Formula	Space group	Method	Result
tetragonal Zr8Cu2FeNi	P422	r²SCAN+rVV10	unit cell volume 221.4 Å³; number of formula units Z 1
hexagonal CoTa4S8	P63/mmc	r2SCAN meta-GGA	unit-cell volume 461.8 Å³; number of formula units Z 2
triclinic BaCuO4	P-1	WC	cell volume 169.3 Å³; number of formula units Z 2
trigonal Ba3Mg2Cu2As4	P-3m1	PET-MAD-S 1.6 (machine-learned potential)	conventional cell volume 285.2 Å³; number of formula units Z 1; volume per atom 25.93 Å³
cubic Li2PdAl	F-43m	OFR2	volume of the conventional unit cell 222.1 Å³; number of formula units Z 4; volume per atom 13.88 Å³
rhombohedral Ge5Sn3	R3m	r2SCAN meta-GGA	unit cell volume (hexagonal axes) 656.6 Å³; number of atoms in the cell 24; volume per atom 27.36 Å³
monoclinic CaMg2Te3	C2/m	GAM	volume of the conventional unit cell 358.7 Å³; number of formula units Z 2
HfNbAlC	P-3m1	PET-OMAD-S (machine-learned potential)	cell volume V (Z = 2) 122.3 Å³
CsCl-type RhMg	Pm-3m	DFT (PBE)	volume of the unit cell (Z = 1) 30.38 Å³
orthorhombic CaScGaO4	Pnma	r2SCAN meta-GGA	volume of the unit cell 309.1 Å³; number of atoms in the cell 28
inverse Heusler Fe2NiSi	-	HSE06 hybrid DFT	volume of the unit cell 181.6 Å³; number of atoms in the cell 16; volume per atom 11.35 Å³
Cd4Mg2STe5	P3m1	HSE06 hybrid DFT	cell volume 394.8 Å³; number of atoms in the cell 12
orthorhombic MnCoP	Pnma	DFT (PBEsol)	volume of the conventional unit cell (Z = 4) 130.0 Å³; volume per atom 10.83 Å³
orthorhombic Nb2Ni5Pd5	Pmmm	r2SCAN meta-GGA	cell volume V 161.9 Å³; number of atoms in the cell 12; volume per atom 13.49 Å³
orthorhombic MnNiSeS	Pmm2	r²SCAN+rVV10	volume of the conventional unit cell 68.55 Å³; number of formula units Z 1
CsCl-type CsBr	Pm-3m	PET-OMAD-S (machine-learned potential)	cell volume (Z = 1) 76.12 Å³
orthorhombic VCr3Mn4	Pmmm	r2SCAN meta-GGA	unit cell volume (8 atoms) 111.6 Å³
cubic NaSr4Ta3O12	Im-3m	r²SCAN+rVV10	volume of the conventional unit cell (Z = 2) 531.0 Å³; volume per atom 13.27 Å³
cubic TiNi2Pt	Fm-3m	RPBE	cell volume V 215.4 Å³; number of atoms in the cell 16
orthorhombic HfGe	Cmcm	MACE-MPA-0 (machine-learned potential)	volume of the conventional unit cell 147.2 Å³; number of formula units Z 4; volume per atom 18.40 Å³
orthorhombic NaNbO3	Amm2	revPBE	cell volume V (Z = 2) 130.1 Å³; volume per atom 13.01 Å³
tetragonal Hf2TiNbN4	P4/mmm	r2SCAN meta-GGA	volume of the conventional unit cell 87.52 Å³; number of formula units Z 1; volume per atom 10.94 Å³
orthorhombic K2AuAs	Cmcm	r2SCAN meta-GGA	cell volume V (16 atoms) 474.7 Å³
Y3AgAuIn	I4/mmm	DFT (PBEsol)	cell volume V 566.6 Å³; number of formula units Z 4